First-principles data

compound & symmetry & theory & result \\
\hline
WMgBa$_{2}$S$_{6}$ & Fm$\bar{3}$m & PBEsol & unit cell volume (40 atoms) 901.2 Å³; volume per atom 22.53 Å³ \\
ZnLiSH & R$\bar{3}$m & PBEsol & unit cell volume (hexagonal axes, 24 atoms) 338.7 Å³ \\
In$_{6}$ZrSc & P4/mmm & LDA & unit cell volume (8 atoms) 169.3 Å³ \\
W$_{3}$FeV$_{4}$ & Im$\bar{3}$m & PBEsol & unit-cell volume 216.5 Å³; number of formula units Z 2 \\